Bi3AlSe6 (R3m)
functional: r2SCAN+D3(BJ)
volume of the unit cell (hexagonal axes, 30 atoms): 809.2 Å³

SnBi3O7 (C222_1)
functional: DFT-PBEsol
unit cell volume (Z = 4): 639.5 Å³

BaAg2MnS4 (I222)
functional: SevenNet-0 (machine-learned potential)
remark: doubtful: it relaxed to a cell whose proportions differ from the given one's by over 8%
unit cell volume (16 atoms): 371.7 Å³

SnWS2Se2 (P-6m2)
functional: DFT (LDA)
unit-cell volume (Z = 1): 120.8 Å³

Ba2TiO3F (P4/nmm)
functional: r2SCAN+U
unit cell volume (Z = 2): 226.5 Å³
volume per atom: 16.18 Å³

Ba7SrIr2S12 (R32)
functional: DFT-PBEsol
volume of the unit cell (hexagonal axes): 1684 Å³
number of atoms in the cell: 66

LaSe2 (Pma2)
functional: DFT (r2SCAN)
cell volume V: 314.8 Å³
number of atoms in the cell: 12

Ba4Sc3NpO12 (Im-3m)
functional: DFT (r2SCAN)
unit cell volume: 590.0 Å³
number of formula units Z: 2

TaSiAs (P4/nmm)
functional: PET-OMAD-S (machine-learned potential)
cell volume V (6 atoms): 95.05 Å³

Sr3InAs3 (Pnma)
functional: r2SCAN+rVV10
unit cell volume: 818.4 Å³
number of atoms in the cell: 28

Al2NP (P-6m2)
functional: PBE+D3(BJ)
unit-cell volume: 76.88 Å³
number of formula units Z: 1

Ta2Au (I4/mcm)
functional: DFT-PBEsol
unit cell volume: 213.9 Å³
number of atoms in the cell: 12